First-principles data

Crystal, Symmetry, Theory, E_f [eV atom⁻¹]
AlBa2CaSn2, No. 72, r2SCAN, -0.6
GeNiU, No. 62, r2SCAN, -0.5
Cs2I6Th, No. 225, PBEsol, -1.6
BaCu2SnSeS3, P1, r2SCAN+rVV10, -0.9